DFT results

## cubic Sc2 Se4 Sr1 [No. 227]
a thermal average over PBEsol's bands (fitted to HSE06's, with spin-orbit coupling) results
m*h,cond (HSE06 bands): 2.148 m0